DFT results

KTl2MnCl6 [P-1, No. 2] / r²SCAN+U+rVV10 / theoretical smallest direct band-gap energy Eg,dir: 0.92 eV / bandgap calculated with spin–orbit coupling (SOC): 0.86 eV
Ti2S3 [Cc, No. 9] / r²SCAN / N(EF): 0.48 per eV per atom
Cs6InAs3 [P21/m] / r²SCAN+rVV10 / electron m* at 19° relative to [101]: 0.27 m0 / electron m* at 10° relative to [10−1]: 0.30 m0 / me*[010]: 0.44 m0
Pd2SnAs [P21/c] / r²SCAN / N(EF): 0.39 per eV per atom
Sc3Co2Ga [P4/mmm, No. 123] / r²SCAN / log-log slope of magnetic moment versus volume: 1.34 / inverse volume compressibility: 95.4 GPa
MgZrNb2O8 (110) surface [P2, No. 3] / r²SCAN / surface energy σ: 1.37 J m⁻²
FrHgPo [Immm, No. 71] / r²SCAN+rVV10 / formation energy relative to the convex hull: 0.0 meV per atom / density: 8.01 g/cm³ / spin-orbit-corrected formation energy per atom: -0.622 eV per atom / DOS at the Fermi level (SOC included): 0.003 per eV per atom
Ti3TcZn2 [P4/mmm, No. 123] / r²SCAN / formation energy from the elements: -0.39 eV per atom
La2CuNi2 [Immm, No. 71] / GGA-PBEsol / bulk elastic modulus: 85 GPa
La3Pd7Ag2 [R-3m, No. 166] / r²SCAN / interband ε2 at 3 eV: 15 / interband ε2 at 5 eV: 7.2
Sc3S [Cmcm, No. 63] / r²SCAN / stiffness matrix element C11: 165 GPa / stiffness matrix element C12: 43.1 GPa / stiffness matrix element C13: 48.1 GPa / stiffness matrix element C22: 117 GPa / stiffness matrix element C23: 40.4 GPa / stiffness matrix element C33: 133 GPa
BiCoSe [Pmn2_1, No. 31] / r²SCAN / modulus of rigidity: 58.1 GPa / Young's modulus E: 141 GPa / Poisson's ratio: 0.22 / density: 9.61 g/cm³ / inverse volume compressibility: 82.9 GPa / universal anisotropic index: 0.33
La3Rh3Te4 [I-43d, No. 220] / r²SCAN / Te 5s orbital occupancy per atom: 1.7 / occupied Te 5s band center relative to the Fermi level: -11.59 eV / Te 5p orbital occupancy per atom: 4.3 / occupied Te 5p band center relative to the Fermi level: -3.41 eV
Zr3PdPt2Zn2Al [Amm2, No. 38] / r²SCAN / stiffness matrix element C11: 176 GPa / stiffness matrix element C12: 132 GPa / stiffness matrix element C13: 135 GPa / stiffness matrix element C22: 238 GPa / stiffness matrix element C23: 112 GPa / stiffness matrix element C33: 231 GPa
NbCu [Pmmn] / WC (remark: doubtful: it includes the strain energy of another functional's geometry) / formation energy from the elements: 0.12 eV per atom
Ca4Al2Si2O11 [C2, No. 5], Mg_Al / HSE (remark: further charges may be stable) / trap level Et − Ev (+1/0): 0.67 eV / trap depth Ec − Et (+1/0): 5.90 eV / trap level Et − Ev (0/-1): 0.84 eV / trap depth Ec − Et (0/-1): 5.73 eV
Cr3Ge [Pm-3n, No. 223], ε_biax = -3% in the (111) plane / PET-OMAD-S (machine-learned potential) / strain energy Es: 30.48 meV per atom / average in-plane stress (tensile positive): -14.85 GPa
WMo3Se4S4 [P-6m2, No. 187] / r²SCAN / r²SCAN energy gap without spin-orbit interaction: 0.61 eV
La6Al2N [Fm-3m, No. 225] / r²SCAN / formation energy relative to the convex hull: 80 meV per atom / energy of cohesion: 4.48 eV per atom / density: 5.77 g/cm³
La3CuO6 [P2/m, No. 10] / r²SCAN / average volume per atom: 14.9 A^3/atom
LaPt2Ga2 [P4/nmm] / r²SCAN / DOS at the Fermi level (SOC included): 0.63 per eV per atom
BaCa2P2 [P-3m1, No. 164] / r²SCAN+rVV10 / bulk elastic modulus: 44 GPa
Sc6AuBi2 [P-62m, No. 189] / r²SCAN / EFG asymmetry (Bi): 0.00
CaMn2(PO4)2 [C2/c, No. 15] / r²SCAN+U / conduction-band density-of-states effective mass: 0.37 m0 / 300 K effective density of conduction-band states NC: 5.7e+18 cm⁻³ / energy separation to the next conduction band of the same spin: 0.28 eV / opposite-spin CB edge relative to the overall CB minimum: 0.14 eV / mh*: 41 m0 / mh* (DOS): 11 m0
Ag2AlBS4 [I-4, No. 82] / r²SCAN / average atomic basin volume of silver from Bader analysis: 20.4 Å^3 / average atomic basin volume of aluminum from Bader analysis: 5.3 Å^3 / average atomic basin volume of boron from Bader analysis: 3.8 Å^3 / average atomic basin volume of sulfur from Bader analysis: 24.8 Å^3
SrRhFeB2 [I-4m2, No. 119] / GGA-PBEsol / average volume per atom: 14.9 A^3/atom
Zr3AlGe2Si3 (103) surface [Cmcm, No. 63] / r²SCAN / surface energy σ: 1.65 J m⁻²
Na3POS3 [Cmc2_1, No. 36] / r²SCAN / ferroelectric switching barrier (upper bound): 552 meV per atom / upper bound on the theoretical polarization switching field: 212 MV/cm / total-energy difference E(nonpolar reference) − E(polar): 552 meV per atom
Na3Mn3CrS8 [R-3m] / HSE / theoretical band gap in one spin channel: 2.69 eV
HfZrO4 [Pc], Ga on Hf's site next to Sr on Hf's site, an ordered alloy / HSE / Eb for Ga_Hf⁻¹ + Sr_Hf⁻² -> (Ga_Hf-Sr_Hf)⁻³ (energy released on pairing): 0.06 eV
Mg4RhGa [I4/mcm, No. 140] / r²SCAN / interband ε2 at 3 eV: 10 / interband ε2 at 5 eV: 3.6
ZrPd14Au [P4/mmm, No. 123] / r²SCAN / bandgap calculated with spin–orbit coupling (SOC): 0.00 eV